{"compound": "silicon(IV) fluoride", "space_group": "I-43m, cubic", "method": "DFT-LDA", "cell volume (10 atoms) [Å³]": 130.6, "volume per atom [Å³]": 13.06}
{"compound": "Ba2CuAl2", "space_group": "R-3m, rhombohedral", "method": "OFR2", "volume of the unit cell (hexagonal axes) [Å³]": 479.5, "number of atoms in the cell": 15, "volume per atom [Å³]": 31.97}
{"compound": "LiTlTe2", "space_group": "I-42d, tetragonal", "method": "r2SCAN+rVV10", "unit cell volume [Å³]": 537.8, "number of atoms in the cell": 16, "volume per atom [Å³]": 33.61}
{"compound": "RhSbO4", "space_group": "I41md, tetragonal", "method": "MACE-MPA-0 (machine-learned potential)", "unit cell volume [Å³]": 282.9, "number of atoms in the cell": 24}
{"compound": "RuTlF6", "space_group": "R-3m", "method": "DFT (r2SCAN)", "volume of the unit cell (hexagonal axes) [Å³]": 386.8, "number of atoms in the cell": 24, "volume per atom [Å³]": 16.12}
{"compound": "Hf2CP", "space_group": "R3m, rhombohedral", "method": "DFT (PBEsol)", "unit cell volume (hexagonal axes) [Å³]": 227.0, "number of formula units Z": 3}
{"compound": "AgSiF6", "space_group": "P-1, triclinic", "method": "DFT (PBEsol)", "unit cell volume (Z = 1) [Å³]": 100.2}
{"compound": "AlSCl", "space_group": "P3m1", "method": "DFT-LDA", "volume of the unit cell (Z = 1) [Å³]": 66.06}
{"compound": "EuPtCu12", "space_group": "Fm-3c", "method": "PBE+U", "unit cell volume (Z = 8) [Å³]": 1632}
{"compound": "CaBiF6", "space_group": "C2/m", "method": "r2SCAN+D3(BJ)", "cell volume (16 atoms) [Å³]": 250.1}
{"compound": "L10 PtFe", "method": "LAK", "remark": "not the ground state", "unit cell volume (Z = 1) [Å³]": 29.02}
{"compound": "CoNi4Cu3", "space_group": "Cmmm, orthorhombic", "method": "hybrid DFT (HSE06)", "remark": "doubtful: it relaxed to a cell whose proportions differ from the given one's by over 8%", "conventional cell volume [Å³]": 189.7, "number of formula units Z": 2}